First-principles data

Compound  Space group  Functional  Result
CdSn3Te4  R-3m, No. 166  DFT (PBEsol)  cell volume V (hexagonal axes, 48 atoms) 1442 Å³; volume per atom 30.03 Å³
AgK5Se3  P-62m, No. 189  PBE+D3  volume of the conventional unit cell (9 atoms) 320.6 Å³; volume per atom 35.62 Å³